Compound  Space group  System  Functional  Remark  Result  experiment
Cs2S3 (dicesium trisulfide)  Cmc2_1, no. 36  -  r²SCAN+rVV10  -  heat capacity Cv at 50 K 62.5 J/(mol K); heat capacity Cv at 100 K 90.5 J/(mol K); heat capacity Cv at 200 K 109.5 J/(mol K); heat capacity Cv at 298 K 116.5 J/(mol K); heat capacity Cv at 600 K 122.5 J/(mol K); heat capacity Cv at 1000 K 124.0 J/(mol K)  -
Sc4Sb3  I-43d  -  r²SCAN  -  energy above hull (E_hull) 16 meV per atom; E_coh per atom 4.41 eV atom⁻¹; DOS at EF 0.34 per eV per atom; Sommerfeld parameter γ from the bare DOS at EF 5.60 mJ/(mol K²); crystallographic density Dx 5.47 g/cm^3; heat of formation with spin-orbit effects included -1.020 eV atom⁻¹  -
CaLa5Ag4  P4/mmm  -  r²SCAN  -  energy above hull (E_hull) 42 meV per atom; E_coh per atom 3.51 eV atom⁻¹; DOS at EF 0.95 per eV per atom; Sommerfeld parameter γ from the bare DOS at EF 22.4 mJ/(mol K²); crystallographic density Dx 6.33 g/cm^3  -
GaPd4Sn3Y2  P-4m2, no. 115  -  r²SCAN  -  energy above hull (E_hull) 63 meV per atom; E_coh per atom 4.49 eV atom⁻¹; DOS at EF 0.46 per eV per atom; Sommerfeld parameter γ from the bare DOS at EF 10.8 mJ/(mol K²); crystallographic density Dx 8.23 g/cm^3; heat of formation with spin-orbit effects included -0.759 eV atom⁻¹  -
Y3MgC  Pm-3m  -  r²SCAN  -  energy above hull (E_hull) 0.0 meV per atom; E_coh per atom 4.64 eV atom⁻¹; DOS at EF 0.41 per eV per atom; Sommerfeld parameter γ from the bare DOS at EF 4.80 mJ/(mol K²); crystallographic density Dx 4.05 g/cm^3  -
La3Au2Si3  Cmcm  -  r²SCAN  -  energy above hull (E_hull) 48 meV per atom; E_coh per atom 4.94 eV atom⁻¹; DOS at EF 0.80 per eV per atom; Sommerfeld parameter γ from the bare DOS at EF 15.04 mJ/(mol K²); crystallographic density Dx 7.68 g/cm^3; heat of formation with spin-orbit effects included -0.881 eV atom⁻¹  -
CTaTi2  P6_3/mmc, no. 194  at 15 GPa  PBEsol+DMFT  -  linear specific heat coefficient γ 9.108 mJ/(mol K²)  -
cubic niobium-tin (Nb3Sn)  -  -  PBEsol+DMFT  -  linear specific heat coefficient γ 22.320 mJ/(mol K²)  Sommerfeld coefficient = 54.8 mJ/(mol K²) (A15)
HfNbTiZn  P4mm, no. 99  -  r²SCAN  -  energy above hull (E_hull) 61 meV per atom; E_coh per atom 4.82 eV atom⁻¹; DOS at EF 0.97 per eV per atom; Sommerfeld parameter γ from the bare DOS at EF 9.12 mJ/(mol K²); crystallographic density Dx 8.95 g/cm^3; heat of formation with spin-orbit effects included -0.085 eV atom⁻¹  -
Ga12HfY3  P4/mmm, no. 123  -  r²SCAN  -  energy above hull (E_hull) 48 meV per atom; E_coh per atom 3.80 eV atom⁻¹; DOS at EF 0.36 per eV per atom; Sommerfeld parameter γ from the bare DOS at EF 13.6 mJ/(mol K²); crystallographic density Dx 7.18 g/cm^3; heat of formation with spin-orbit effects included -0.496 eV atom⁻¹  -
La3NiRh2Sn3(10-10) surface  P-62m, no. 189  6.5 Å film  PBEsol+DMFT  -  linear specific heat coefficient γ 15.687 mJ/(mol K²)  -
Pd6PtAg  Fm-3m  -  r²SCAN  -  energy above hull (E_hull) 0.0 meV per atom; E_coh per atom 4.18 eV atom⁻¹; DOS at EF 1.37 per eV per atom; Sommerfeld parameter γ from the bare DOS at EF 25.92 mJ/(mol K²); crystallographic density Dx 12.83 g/cm^3; heat of formation with spin-orbit effects included -0.039 eV atom⁻¹  -
Ag5Pt  P4/mmm, no. 123  -  r²SCAN  -  energy above hull (E_hull) 27 meV per atom; E_coh per atom 3.34 eV atom⁻¹; DOS at EF 0.30 per eV per atom; Sommerfeld parameter γ from the bare DOS at EF 4.26 mJ/(mol K²); crystallographic density Dx 12.07 g/cm^3; heat of formation with spin-orbit effects included 0.003 eV atom⁻¹  -
Mg2RhSi  P63/mmc  (10-10) surface, 3.6 Å film  PBEsol+DMFT  -  linear specific heat coefficient γ 3.412 mJ/(mol K²)  -
SrAg2Al  Pnma  -  r²SCAN  -  energy above hull (E_hull) 31 meV per atom; E_coh per atom 3.04 eV atom⁻¹; DOS at EF 0.31 per eV per atom; Sommerfeld parameter γ from the bare DOS at EF 2.92 mJ/(mol K²); crystallographic density Dx 5.97 g/cm^3  -
BaGaSn2  P21/m  -  r²SCAN  -  energy above hull (E_hull) 37 meV per atom; E_coh per atom 3.36 eV atom⁻¹; DOS at EF 0.25 per eV per atom; Sommerfeld parameter γ from the bare DOS at EF 2.36 mJ/(mol K²); crystallographic density Dx 6.06 g/cm^3; heat of formation with spin-orbit effects included -0.514 eV atom⁻¹  -
CoFe2Sn3  Cmmm, no. 65  -  PBEsol+DMFT  -  linear specific heat coefficient γ 107.76 mJ/(mol K²)  -
CsPbTl  Cm, no. 8  -  r²SCAN  -  energy above hull (E_hull) 10 meV per atom; E_coh per atom 2.12 eV atom⁻¹; DOS at EF 0.39 per eV per atom; Sommerfeld parameter γ from the bare DOS at EF 2.73 mJ/(mol K²); crystallographic density Dx 6.73 g/cm^3; heat of formation with spin-orbit effects included -0.310 eV atom⁻¹  -
AlCuY4Zn2  R-3m, no. 166  -  r²SCAN  -  energy above hull (E_hull) 25 meV per atom; E_coh per atom 3.72 eV atom⁻¹; DOS at EF 0.71 per eV per atom; Sommerfeld parameter γ from the bare DOS at EF 13.44 mJ/(mol K²); crystallographic density Dx 5.34 g/cm^3  -
Co2NiRh  Pmm2, no. 25  -0.75% biaxial strain in the (001) plane  PBEsol+DMFT  -  linear specific heat coefficient γ 54.68 mJ/(mol K²)  -
AlLa3O6  Cmc2_1, no. 36  -  r²SCAN  -  heat capacity Cv at 50 K 37 J/(mol K); heat capacity Cv at 100 K 93 J/(mol K); heat capacity Cv at 200 K 165 J/(mol K); heat capacity Cv at 298 K 200 J/(mol K); heat capacity Cv at 600 K 234 J/(mol K); heat capacity Cv at 1000 K 244 J/(mol K)  -
BaPt2ScZn  I-4m2, no. 119  -  r²SCAN  -  energy above hull (E_hull) 60 meV per atom; E_coh per atom 4.69 eV atom⁻¹; DOS at EF 0.55 per eV per atom; Sommerfeld parameter γ from the bare DOS at EF 6.45 mJ/(mol K²); crystallographic density Dx 9.51 g/cm^3; heat of formation with spin-orbit effects included -0.883 eV atom⁻¹  -
B2Mg2MoRh5  P4/mbm, no. 127  -  r²SCAN  -  energy above hull (E_hull) 51 meV per atom; E_coh per atom 5.33 eV atom⁻¹; DOS at EF 0.34 per eV per atom; Sommerfeld parameter γ from the bare DOS at EF 8.0 mJ/(mol K²); crystallographic density Dx 8.61 g/cm^3  -
a-Se0.4Te0.29Ge0.24As0.07  -  -  r²SCAN+rVV10  a learned potential made the glass  vibrational entropy at 300 K 5.18 k_B per atom; zero point energy EZP 25.0 meV per atom  -
Al2Co2Ta  Fmmm, no. 69  -  PBEsol+DMFT  -  linear specific heat coefficient γ 42.075 mJ/(mol K²)  -
GeRu2Ti  P4/mmm, no. 123  -  PET-OMAD-S (machine-learned potential)  -  lowest zone-centre optic mode frequency (negative when imaginary) 151.3 cm^-1; αV/3 (300 K) 8.387 ×10⁻⁶ K⁻¹; α⊥c(300 K) 7.437 ×10⁻⁶ K⁻¹; CTE ∥ c at 300 K 10.29 ×10⁻⁶ K⁻¹; average Grüneisen parameter at 300 K 1.991; constant-pressure heat capacity at 300 K 93.24 J/(mol K)  -
AgLa3Pt  P-1, no. 2  -  r²SCAN  -  energy above hull (E_hull) 65 meV per atom; E_coh per atom 4.66 eV atom⁻¹; DOS at EF 0.88 per eV per atom; Sommerfeld parameter γ from the bare DOS at EF 10.35 mJ/(mol K²); crystallographic density Dx 8.15 g/cm^3; heat of formation with spin-orbit effects included -0.588 eV atom⁻¹  -
CoSbZn  F-43m, no. 216  -  r²SCAN  -  energy above hull (E_hull) 113 meV per atom; E_coh per atom 2.90 eV atom⁻¹; DOS at EF 0.68 per eV per atom; Sommerfeld parameter γ from the bare DOS at EF 4.83 mJ/(mol K²); crystallographic density Dx 8.18 g/cm^3; heat of formation with spin-orbit effects included 0.013 eV atom⁻¹  -
Al3Hf2Mn4  P-3m1, no. 164  -  PBEsol+DMFT  -  linear specific heat coefficient γ 84.420 mJ/(mol K²)  -
Ba2Mg12Ag5  R-3m  -  r²SCAN  -  energy above hull (E_hull) 45 meV per atom; E_coh per atom 2.18 eV atom⁻¹; DOS at EF 0.44 per eV per atom; Sommerfeld parameter γ from the bare DOS at EF 19.8 mJ/(mol K²); crystallographic density Dx 4.06 g/cm^3  -
C2MoSi2Ta3  P3m1, no. 156  -  PBEsol+DMFT  -  linear specific heat coefficient γ 6.224 mJ/(mol K²)  -
Al2La2Sn3  C2/m, no. 12  -  r²SCAN, quasi-harmonic to first order, at constant pressure, with the electrons' part, if any  -  constant-pressure heat capacity Cp at 300 K computed with the r2SCAN functional 172.2 J/(mol K)  -